CsTmSeO₃Cl₂ (P2₁/c) by DFT-HSE06 (remark: 4f levels left out) => calculated bandgap energy 5.98 eV
Zn₃Cd₃S₂Se₄ (P3m1) by PET-OMat-S (machine-learned potential) => elastic tensor component C44 18.21 GPa, Poisson's ratio (Hill) 0.325, polycrystalline longitudinal elastic wave velocity vl 3.986 km s⁻¹, vt (polycrystal) 2.029 km s⁻¹, Debye characteristic temperature from elastic data 230.1 K